Computed values

Task: estimate the PBEsol+DMFT at 600 K with a fixed double counting result for L10 NiCu (space group P4/mmm, no. 123) (double counting: fixed, kelvin: 600).
Answer: spectral weight on magnetic ions normalised to the total at the poorer edge of the DMFT energy gap, assigned 0 if there is no gap or a broad band sets it 0.00 %